Ca4SbAs (P4/mmm); HSE; conventional cell volume 186.0 Å³; number of atoms in the cell 6; volume per atom 30.99 Å³
Mn2Ti3C (R32); r²SCAN; conventional cell volume (hexagonal axes) 995.8 Å³; number of formula units Z 12
TaAs2 (P6_422); GGA-PBEsol; volume of the unit cell 147.4 Å³; number of formula units Z 3
ZnSe·2H2O (Pmn2_1); r2SCAN+D4; unit cell volume (Z = 2) 200.0 Å³
CaRh (Pm-3m); r²SCAN; volume of the unit cell (2 atoms) 39.00 Å³
In2Sc2YN5 (R3m); GGA-PBEsol; unit cell volume (hexagonal axes, Z = 3) 370.5 Å³
Au2Hf (I4/mmm); BEEF-vdW; cell volume (6 atoms) 113.9 Å³
wurtzite GaN (P6_3mc); GGA-PBE; cell volume V 47.00 Å³; number of formula units Z 2
C4H6N2O (C2/c); r2SCAN+rVV10; unit-cell volume 902.7 Å³; number of atoms in the cell 104
AlScInLuO6 (R3); GGA-PBEsol; volume of the unit cell (hexagonal axes, Z = 3) 344.0 Å³; volume per atom 11.47 Å³
NiPd4Ag3 (Fmmm); MACE-MPA-0 (machine-learned potential); volume of the conventional unit cell 506.4 Å³; number of formula units Z 4
Cd4TeSe3 (P-43m); bond-order (force field); cell volume V 232.7 Å³; number of formula units Z 1
NbMoCN (R3m); DFT-LDA; unit cell volume (hexagonal axes, Z = 3) 124.6 Å³; volume per atom 10.38 Å³
Ta4Ir5P5 (I-4); HSE; volume of the conventional unit cell (Z = 2) 494.2 Å³
Pd2Sr3Ba2 (C2/m); r²SCAN; volume of the unit cell 567.3 Å³; number of atoms in the cell 14
IrCoSb4C6O6F26 (P1); r2SCAN+rVV10; unit-cell volume (Z = 1) 651.2 Å³
Na3As-type Rb3Sb; GGA-PBEsol; unit cell volume 381.2 Å³; number of atoms in the cell 8
Ti2CrFe (Fm-3m); MACE-MPA-0 (machine-learned potential); cell volume V (16 atoms) 212.1 Å³
WSc2C2 (C2/c); r²SCAN; unit-cell volume (20 atoms) 279.6 Å³
La2ThTe5 (Pnma); r²SCAN; volume of the unit cell (32 atoms) 1089 Å³
HgCdS2 (P-4m2); Stillinger-Weber (force field); unit-cell volume 99.93 Å³; number of formula units Z 1
ZnK2GeS4 (I-4); r²SCAN; conventional cell volume 402.2 Å³; number of formula units Z 2
Na3HCl2 (P-3m1); PET-MAD-S 1.6+D3(BJ) (machine-learned potential); unit cell volume (6 atoms) 115.2 Å³
Pb2GeO4 (Pmc2_1); r²SCAN; volume of the conventional unit cell 483.0 Å³; number of formula units Z 4; volume per atom 17.25 Å³